Simulation summary

[r2SCAN+rVV10] Ba2As in No. 164: interlayer sliding barrier = 0.64 meV Å⁻², interlayer slip barrier (harder-to-shear interface if there are two) = 0.64 meV Å⁻²